Ag2MgF8 (P4/mcc) was studied in hybrid DFT (HSE06), where its HSE06 birefringence at 193 nm equals 0.082 and its HSE06 refractive index at 193 nm equals 1.15.